| formula | space group | theory | crystallographic density Dx [g/cm³] | E_hull (compound itself excluded from the hull) [meV per atom] | cohesive energy [eV/atom] | total DOS at the Fermi energy [per eV per atom] |
|---|---|---|---|---|---|---|
| ordered Zr2.5Ti0.5N | #5 | DFT-r2SCAN | 6.29 | 36 | 6.36 | 0.41 |